Simulation summary

With HSE, we obtain for KUO₃Br (Cmcm) a computed E_gap of 3.63 eV.
With r²SCAN+rVV10, we obtain for F-43m CuI(110) on R-3c Al2O3(0001) a work of separation per unit area of 0.442 J/m², a minimum distance across the interface d_min of 1.91 Å and an interface dipole potential of 0.253 eV.
With HSE, we obtain for TiSe (Pnma) a maximum absolute site-projected moment within Ti spheres of 0.23 μ_B.
Calculations on RbMnSbTe3 (P21/m) with r²SCAN+rVV10 yield a VB1–VB2 splitting in the spin channel of the VBM of 0.00 eV.
Calculations on Ti₆RuRh (I4/mmm) with HSE yield a lowest zone-center optical phonon frequency (negative if imaginary) of 167.0 cm-1.
Calculations on LiCuGa₂Se₂S₂ (C2) with r²SCAN-L yield an atomic volume of 20.7 A^3/atom.
With r²SCAN, we obtain for Np(SeO₃)₂ (P2₁/c) an elastic stiffness constant C11 of 143 GPa, an elastic stiffness constant C12 of 38.0 GPa, an elastic stiffness constant C13 of 24.3 GPa, an elastic stiffness constant C22 of 98.8 GPa, an elastic stiffness constant C23 of 33.3 GPa and an elastic stiffness constant C33 of 51.3 GPa.
With r²SCAN+rVV10, we obtain for anticotunnite Cs₂S a √⟨u_a²⟩ of Cs at 298 K of 0.187 Å, a root mean square displacement (RMSD) of Cs along the crystallographic b axis at 298 K of 0.176 Å, a root-mean-square displacement of cesium along the c axis at 298 K of 0.170 Å, a √⟨u_a²⟩ of S at 298 K of 0.181 Å, a root mean square displacement (RMSD) of S along the crystallographic b axis at 298 K of 0.163 Å and a root-mean-square displacement of sulfur along the c axis at 298 K of 0.164 Å.